First-principles data

Compound  Symmetry  Functional  Wire-grid extinction ratio at 248 nm [dB]  Wire-grid transmittance at 248 nm [%]
Ge<sub>5</sub>AsTe<sub>4</sub>  I4/mmm, No. 139  Meep, on r2SCAN+rVV10  10.2  41
Bi<sub>14</sub>O<sub>14</sub>(TeO<sub>3</sub>)<sub>4</sub>Te<sub>3</sub>  Fmm2, No. 42  Meep, on r2SCAN+rVV10 with the gap of HSE06  41.8  43
ScHfTa<sub>2</sub>Nb<sub>2</sub>O<sub>3</sub>N<sub>7</sub>  Cm, No. 8  Meep, on r2SCAN with the gap of HSE06  46.0  39
Sb4Se3  R-3m  Meep, on r2SCAN+rVV10  18.9  49